Computed values

According to r2SCAN+rVV10, Zn3Sb2 in C2/m has an average Zn vibrational frequency ωav of 124 cm⁻¹ and an average Sb vibrational frequency ωav of 118 cm⁻¹. At the r2SCAN+rVV10 level, Ge2S3 in Pnma shows an average Ge vibrational frequency ωav of 154 cm⁻¹ and an average S vibrational frequency ωav of 249 cm⁻¹. At the r²SCAN level, Al2SiO4F2 in Pnma shows an average Al vibrational frequency ωav of 447 cm⁻¹, an average Si vibrational frequency ωav of 598 cm⁻¹, an average O vibrational frequency ωav of 561 cm⁻¹ and an average F vibrational frequency ωav of 378 cm⁻¹. According to r²SCAN, CaScRuO6 in P-31c has an average Ca vibrational frequency ωav of 191 cm⁻¹, an average Sc vibrational frequency ωav of 236 cm⁻¹, an average Ru vibrational frequency ωav of 256 cm⁻¹ and an average O vibrational frequency ωav of 410 cm⁻¹.